1. Na₂CoGaO₄ (Pc): HSE06 hybrid DFT formation energy from the elements -1.7 eV atom⁻¹
2. La2NiBi (Pnma): r2SCAN meta-GGA formation energy from the elements -0.8 eV atom⁻¹
3. CsLiMoBr6 (C2): r2SCAN+U+rVV10 formation energy from the elements -1.2 eV atom⁻¹
4. HfSe (I4₁md): r2SCAN meta-GGA formation energy from the elements -1.3 eV atom⁻¹
5. CsSrP (P4/nmm): r2SCAN meta-GGA formation energy from the elements -0.9 eV atom⁻¹
6. L12 Pt₃In: HSE06 hybrid DFT (remark: doubtful: it includes the strain energy of another functional's geometry) formation energy from the elements -0.5 eV atom⁻¹
7. stannite Cu2ZnGeS4 (I-42m): r2SCAN meta-GGA formation energy from the elements -0.6 eV atom⁻¹
8. Hf₂TaRh (P4/mmm): r2SCAN meta-GGA formation energy from the elements -0.5 eV atom⁻¹
9. YIr₂B₂ (Fddd): GGA-PBEsol formation energy from the elements -0.7 eV atom⁻¹
10. WAsO4 (C2/m): r2SCAN+rVV10 formation energy from the elements -1.7 eV atom⁻¹
11. Sc3As2 (P4/m): r2SCAN meta-GGA formation energy from the elements -1.3 eV atom⁻¹
12. LiGaO2 (Cm): HSE06 hybrid DFT formation energy from the elements -2.1 eV atom⁻¹
13. alpha-SnS (Pnma), on the r2SCAN+rVV10 structure: RPA (remark: from white Sn) formation energy from the elements -0.6 eV atom⁻¹ [experiment: formation enthalpy = -100 kJ/mol (298 K)]
14. CeY2Cu2Al7 (R-3m): r2SCAN meta-GGA formation energy from the elements -0.5 eV atom⁻¹
15. InAlSe₂ (P1̄): GGA-PBEsol formation energy from the elements -0.6 eV atom⁻¹
16. WReS4 (P-1), sheet, 1 layer: rev-vdW-DF2 (remark: doubtful: it includes the strain energy of another functional's geometry) formation energy from the elements -0.7 eV atom⁻¹